DFT results

According to r²SCAN+rVV10, monoclinic SnRb₃S₃ in C2/m, No. 12 has a Sn-site V_zz of -4.86 ×10²¹ V/m² and a Sn-site field-gradient asymmetry parameter of 0.06.

According to r2SCAN meta-GGA, orthorhombic AgRu₅Sc₆ in Immm, No. 71 has an Ag-site V_zz of 2.63 ×10²¹ V/m² and an Ag-site field-gradient asymmetry parameter of 0.31.

At the r2SCAN meta-GGA level, tetragonal RhSc₂Si₂ in P4/mbm, No. 127 shows a Si-site V_zz of 2.35 ×10²¹ V/m² and a Si-site field-gradient asymmetry parameter of 0.73.

At the r2SCAN meta-GGA level, monoclinic PdNi₃Zr₂HfAs₄ in Pm, No. 6 shows a Hf-site V_zz of 14.4 ×10²¹ V/m², a Hf-site field-gradient asymmetry parameter of 0.88, a Hf quadrupolar coupling constant C_Q (absolute value) of 1176 MHz and a highest zero-field quadrupole resonance frequency of the Hf nuclei of 231 MHz.

According to r2SCAN meta-GGA, orthorhombic CuHf₂Si₄ in Cmcm, No. 63 has a Cu-site V_zz of 1.38 ×10²¹ V/m², a Cu-site field-gradient asymmetry parameter of 0.01, a Cu quadrupolar coupling constant C_Q (absolute value) of 7.34 MHz and a highest zero-field quadrupole resonance frequency of the Cu nuclei of 3.67 MHz.

At the r2SCAN meta-GGA level, monoclinic VSrHTeO₆ in P2₁/c, No. 14 shows a Sr-site V_zz of 4.41 ×10²¹ V/m², a Sr-site field-gradient asymmetry parameter of 0.53, a Sr quadrupolar coupling constant C_Q (absolute value) of 32.5 MHz, a highest zero-field quadrupole resonance frequency of the Sr nuclei of 5.29 MHz, a V-site V_zz of -3.09 ×10²¹ V/m² and a V-site field-gradient asymmetry parameter of 0.69.

At the r2SCAN meta-GGA level, TaNb14Al in P4/mmm shows a Ta-site V_zz of 2.09 ×10²¹ V/m², a Ta-site field-gradient asymmetry parameter of 0.00, a Ta quadrupolar coupling constant C_Q (absolute value) of 160 MHz, a highest zero-field quadrupole resonance frequency of the Ta nuclei of 34.4 MHz, an Al-site V_zz of -0.07 ×10²¹ V/m² and an Al-site field-gradient asymmetry parameter of 0.00.

According to r2SCAN meta-GGA, monoclinic MnTl₂K₂O₆ in C2/m, No. 12 has a K-site V_zz of -4.30 ×10²¹ V/m², a K-site field-gradient asymmetry parameter of 0.20, a K quadrupolar coupling constant C_Q (absolute value) of 6.27 MHz, a highest zero-field quadrupole resonance frequency of the K nuclei of 3.16 MHz, a Tl-site V_zz of 18.2 ×10²¹ V/m² and a Tl-site field-gradient asymmetry parameter of 0.09.

According to r2SCAN meta-GGA, tetragonal Pt₁₂TiY₃ in P4/mmm, No. 123 has a Ti-site V_zz of -1.04 ×10²¹ V/m², a Ti-site field-gradient asymmetry parameter of 0.00, a Ti quadrupolar coupling constant C_Q (absolute value) of 6.21 MHz and a highest zero-field quadrupole resonance frequency of the Ti nuclei of 1.33 MHz.

According to r2SCAN meta-GGA, tetragonal RuLaGe in P4/nmm, No. 129 has a La-site V_zz of -3.77 ×10²¹ V/m², a La-site field-gradient asymmetry parameter of 0.00, a La quadrupolar coupling constant C_Q (absolute value) of 18.8 MHz, a highest zero-field quadrupole resonance frequency of the La nuclei of 4.03 MHz, a Ru-site V_zz of 2.18 ×10²¹ V/m² and a Ru-site field-gradient asymmetry parameter of 0.00.

According to r2SCAN meta-GGA, V6RhGe in Pm-3 has a V-site V_zz of -2.58 ×10²¹ V/m², a V-site field-gradient asymmetry parameter of 0.64, a V quadrupolar coupling constant C_Q (absolute value) of 3.25 MHz, a highest zero-field quadrupole resonance frequency of the V nuclei of 0.666 MHz, a Rh-site V_zz of 0.00 ×10²¹ V/m² and a Ge-site V_zz of 0.00 ×10²¹ V/m².

According to r2SCAN meta-GGA, monoclinic Sn₂Ti₆ON in C2/m, No. 12 has a Sn-site V_zz of 7.04 ×10²¹ V/m², a Sn-site field-gradient asymmetry parameter of 0.03, an O-site V_zz of -2.50 ×10²¹ V/m², an O-site field-gradient asymmetry parameter of 0.41, an O quadrupolar coupling constant C_Q (absolute value) of 1.55 MHz and a highest zero-field quadrupole resonance frequency of the O nuclei of 0.449 MHz.

At the r²SCAN+U level, rhombohedral Mn₃CrP₆O₂₄ in R3, No. 146 shows a Cr-site V_zz of -0.29 ×10²¹ V/m², a Cr-site field-gradient asymmetry parameter of 0.00, a Cr quadrupolar coupling constant C_Q (absolute value) of 1.04 MHz and a highest zero-field quadrupole resonance frequency of the Cr nuclei of 0.519 MHz.

According to r2SCAN meta-GGA, CaPdSn3 in I4mm has a Ca-site V_zz of 1.03 ×10²¹ V/m², a Ca-site field-gradient asymmetry parameter of 0.00, a Ca quadrupolar coupling constant C_Q (absolute value) of 1.01 MHz, a highest zero-field quadrupole resonance frequency of the Ca nuclei of 0.217 MHz, a Pd-site V_zz of -3.23 ×10²¹ V/m² and a Pd-site field-gradient asymmetry parameter of 0.00.

At the r2SCAN meta-GGA level, hexagonal Mg₅Ca in P6/mmm, No. 191 shows a Ca-site V_zz of 0.99 ×10²¹ V/m², a Ca-site field-gradient asymmetry parameter of 0.00, a Ca quadrupolar coupling constant C_Q (absolute value) of 0.977 MHz and a highest zero-field quadrupole resonance frequency of the Ca nuclei of 0.209 MHz.

According to r2SCAN meta-GGA, orthorhombic AgCaSrSi₃ in Fmmm, No. 69 has a Sr-site V_zz of 0.88 ×10²¹ V/m², a Sr-site field-gradient asymmetry parameter of 0.11, a Sr quadrupolar coupling constant C_Q (absolute value) of 6.49 MHz, a highest zero-field quadrupole resonance frequency of the Sr nuclei of 1.08 MHz, a Ca-site V_zz of -0.17 ×10²¹ V/m² and a Ca-site field-gradient asymmetry parameter of 0.20.

According to r2SCAN meta-GGA, trigonal Zr₃CBiN in P3̄m1, No. 164 has a N-site V_zz of -0.49 ×10²¹ V/m², a N-site field-gradient asymmetry parameter of 0.00, a N quadrupolar coupling constant C_Q (absolute value) of 0.241 MHz and a highest zero-field quadrupole resonance frequency of the N nuclei of 0.181 MHz.

At the r2SCAN meta-GGA level, tetragonal GaAgMg in I4mm, No. 107 shows a Ga-site V_zz of -4.71 ×10²¹ V/m², a Ga-site field-gradient asymmetry parameter of 0.00, a Ga quadrupolar coupling constant C_Q (absolute value) of 19.5 MHz and a highest zero-field quadrupole resonance frequency of the Ga nuclei of 9.75 MHz.

According to r2SCAN meta-GGA, tetragonal AuAgCuMg in P4/nmm, No. 129 has a Mg-site V_zz of 0.45 ×10²¹ V/m², a Mg-site field-gradient asymmetry parameter of 0.00, a Mg quadrupolar coupling constant C_Q (absolute value) of 2.16 MHz, a highest zero-field quadrupole resonance frequency of the Mg nuclei of 0.648 MHz, a Cu-site V_zz of 0.54 ×10²¹ V/m² and a Cu-site field-gradient asymmetry parameter of 0.00.

At the r2SCAN meta-GGA level, orthorhombic InPt₅ in Cmmm, No. 65 shows an In-site V_zz of 2.10 ×10²¹ V/m², an In-site field-gradient asymmetry parameter of 0.34, an In quadrupolar coupling constant C_Q (absolute value) of 39.1 MHz and a highest zero-field quadrupole resonance frequency of the In nuclei of 6.46 MHz.

At the r2SCAN meta-GGA level, tetragonal RhNbBaAs₂ in I4̄m2, No. 119 shows a Ba-site V_zz of -8.76 ×10²¹ V/m², a Ba-site field-gradient asymmetry parameter of 0.00, a Ba quadrupolar coupling constant C_Q (absolute value) of 50.0 MHz, a highest zero-field quadrupole resonance frequency of the Ba nuclei of 25.0 MHz, a Nb-site V_zz of 7.15 ×10²¹ V/m² and a Nb-site field-gradient asymmetry parameter of 0.00.

According to r2SCAN meta-GGA, monoclinic Pd₉SrGe₃ in C2/m, No. 12 has a Sr-site V_zz of -1.18 ×10²¹ V/m², a Sr-site field-gradient asymmetry parameter of 0.26, a Sr quadrupolar coupling constant C_Q (absolute value) of 8.72 MHz and a highest zero-field quadrupole resonance frequency of the Sr nuclei of 1.44 MHz.

According to r2SCAN meta-GGA, TiCu3 in Pmmn has a Ti-site V_zz of 2.21 ×10²¹ V/m², a Ti-site field-gradient asymmetry parameter of 0.71, a Ti quadrupolar coupling constant C_Q (absolute value) of 13.2 MHz and a highest zero-field quadrupole resonance frequency of the Ti nuclei of 2.68 MHz.

At the r2SCAN meta-GGA level, triclinic AgSiF₆ in P1̄, No. 2 shows an Ag-site V_zz of -24.1 ×10²¹ V/m², an Ag-site field-gradient asymmetry parameter of 0.08, a Si-site V_zz of -3.21 ×10²¹ V/m² and a Si-site field-gradient asymmetry parameter of 0.05.

According to r2SCAN meta-GGA, orthorhombic CuGdCaSe₂S in Cmcm, No. 63 has a Ca-site V_zz of -1.44 ×10²¹ V/m², a Ca-site field-gradient asymmetry parameter of 0.81, a Ca quadrupolar coupling constant C_Q (absolute value) of 1.42 MHz, a highest zero-field quadrupole resonance frequency of the Ca nuclei of 0.282 MHz, a Gd-site V_zz of 1.64 ×10²¹ V/m² and a Gd-site field-gradient asymmetry parameter of 0.10.

At the r2SCAN meta-GGA level, rhombohedral IrLa₂Ca in R3̄m, No. 166 shows a Ca-site V_zz of 0.17 ×10²¹ V/m², a Ca-site field-gradient asymmetry parameter of 0.00, a Ca quadrupolar coupling constant C_Q (absolute value) of 0.169 MHz and a highest zero-field quadrupole resonance frequency of the Ca nuclei of 0.036 MHz.

According to r2SCAN meta-GGA, monoclinic AlIn₂Sr₂ in C2/m, No. 12 has an Al-site V_zz of 0.74 ×10²¹ V/m², an Al-site field-gradient asymmetry parameter of 0.17, an Al quadrupolar coupling constant C_Q (absolute value) of 2.61 MHz and a highest zero-field quadrupole resonance frequency of the Al nuclei of 0.779 MHz.

At the r2SCAN meta-GGA level, tetragonal GaZn₂Sc in P4/mmm, No. 123 shows a Sc-site V_zz of 0.40 ×10²¹ V/m², a Sc-site field-gradient asymmetry parameter of 0.00, a Sc quadrupolar coupling constant C_Q (absolute value) of 2.11 MHz, a highest zero-field quadrupole resonance frequency of the Sc nuclei of 0.451 MHz, a Zn-site V_zz of 2.56 ×10²¹ V/m² and a Zn-site field-gradient asymmetry parameter of 0.04.

At the r2SCAN meta-GGA level, L12 Al₃Sc shows a Sc-site V_zz of 0.00 ×10²¹ V/m², an Al-site V_zz of 1.83 ×10²¹ V/m², an Al-site field-gradient asymmetry parameter of 0.00, an Al quadrupolar coupling constant C_Q (absolute value) of 6.50 MHz and a highest zero-field quadrupole resonance frequency of the Al nuclei of 1.95 MHz.

According to r2SCAN meta-GGA, monoclinic PdNi₃TiZr₂As₄ in Pm, No. 6 has a Ti-site V_zz of -1.87 ×10²¹ V/m², a Ti-site field-gradient asymmetry parameter of 0.44, a Ti quadrupolar coupling constant C_Q (absolute value) of 11.2 MHz and a highest zero-field quadrupole resonance frequency of the Ti nuclei of 2.34 MHz.

According to r²SCAN+rVV10, monoclinic RuHgBr₆ in C2/m, No. 12 has a Ru-site V_zz of 11.7 ×10²¹ V/m², a Ru-site field-gradient asymmetry parameter of 0.04, a Ru quadrupolar coupling constant C_Q (absolute value) of 130 MHz and a highest zero-field quadrupole resonance frequency of the Ru nuclei of 39.1 MHz.

At the r2SCAN meta-GGA level, tetragonal Zn₃CoZr₄ in P4/mmm, No. 123 shows a Co-site V_zz of -1.97 ×10²¹ V/m², a Co-site field-gradient asymmetry parameter of 0.00, a Co quadrupolar coupling constant C_Q (absolute value) of 20.0 MHz and a highest zero-field quadrupole resonance frequency of the Co nuclei of 4.29 MHz.